{"formula": "Ruddlesden-Popper ZrBa2O4", "sg": "I4/mmm, No. 139", "case": "wavelength: 200", "xc": "HSE06 with independent particles", "absorption coefficient at 200 nm on HSE06's bands [per μm]": 24.37, "electronic permittivity by independent particles on HSE06's bands": 3.80, "Abbe number on HSE06's bands": 38.0}